Within r2SCAN+rVV10, CsSnS₃ (space group P1̄, no. 2) is found to have an E above hull of 0.0 meV/atom, an E_coh of 3.57 eV/atom, a theoretical density of 3.83 g/cm^3 and a DFT+SOC formation energy of -0.873 eV/atom. Experimentally, it has a density of 3.78 g/cm³ (triclinic, single crystal, X-ray density).

SrPd₂S₄ (space group P2₁/m, no. 11) was studied in r²SCAN, where its E above hull equals 38 meV/atom, its E_coh equals 4.06 eV/atom and its theoretical density equals 4.79 g/cm^3.